NaVSe2 (space group R-3m) was studied in PET-OMat-S (machine-learned potential), where its unit cell volume (hexagonal axes, Z = 3) equals 254.6 Å³ and its volume per atom equals 21.21 Å³.

orthorhombic KLiPu2O4 (space group Cmcm, orthorhombic) was studied in r²SCAN+U, where its cell volume equals 501.1 Å³ and its number of formula units Z equals 4.